According to r2SCAN meta-GGA, Ba$_2$AsP$_5$ (Cm) has a magnetic moment of 0.00 μB/formula unit.